{"formula": "AlB2-type CrB2", "sg": "P6/mmm", "xc": "PBE", "density [g cm⁻³]": 5.30, "ΔE vs. competing phases [meV per atom]": 68, "atomisation energy per atom [eV per atom]": 5.89, "N(EF) [per eV per atom]": 0.47, "observed": "density 5.15 g/cm³"}
{"formula": "Mn4Co3Al", "sg": "Amm2", "xc": "r²SCAN", "density [g cm⁻³]": 7.22, "atomisation energy per atom [eV per atom]": 4.08, "N(EF) [per eV per atom]": 0.28}
{"formula": "Sr₂Ru₃O₁₀", "sg": "C2/m", "xc": "r²SCAN", "density [g cm⁻³]": 5.32, "ΔE vs. competing phases [meV per atom]": 77, "atomisation energy per atom [eV per atom]": 5.04}
{"formula": "WAlC2", "sg": "P-6m2", "xc": "r²SCAN", "magnetic moment [μ_B/atom]": 0.00}
{"formula": "Zr₃Te₄", "sg": "P6₃/m", "xc": "r²SCAN+rVV10, from the Fermi surface", "average plasma frequency [eV]": 1.70}
{"formula": "HfFeSi", "sg": "Pnma", "xc": "PBE", "atomic volume [Å3/atom]": 14.6}
{"formula": "ZrCdZn", "sg": "P63/mmc", "xc": "r²SCAN", "remark": "the magnetic order is undecided", "largest local moment [Bohr magnetons]": 0.16, "saturation magnetic polarisation Js [T]": 0.06, "abs(P(EF)) [%]": 13, "ferromagnetic stabilization energy relative to the lowest competing magnetic order [meV per magnetic atom]": 3.1}
{"formula": "Na4PbSb2", "sg": "R-3m", "xc": "HSE06", "theoretical bandgap [eV]": 0.76}
{"formula": "RhSi₃SbAs₂", "sg": "Cm", "xc": "r²SCAN+rVV10", "frequency of the lowest Γ-point optical mode [1/cm]": 127, "maximum phonon frequency ω_max at Γ (with NAC) [1/cm]": 443}
{"formula": "TiNiB", "sg": "Cmcm", "xc": "r²SCAN", "highest zone-centre vibrational wavenumber excluding the longitudinal-optical (LO) shift [1/cm]": 843, "lowest optical phonon frequency [1/cm]": 189, "phonon ω_rms [1/cm]": 398}
{"formula": "Cd2Hg2SeTe3", "sg": "P3m1", "xc": "PBEsol", "formation enthalpy [eV per atom]": -0.24}
{"formula": "KNbSiO5", "sg": "Imm2", "xc": "HSE06", "theoretical minimum direct band gap [eV]": 4.07}